Crystal; Symmetry; Theory; Result
AlGa4In; C2/m; PBEsol; volume of the unit cell (12 atoms) 233.1 Å³
Al3Sc2YN6; Cm; PBE; "volume of the unit cell 267.0 Å³; number of formula units Z 2; volume per atom 11.13 Å³"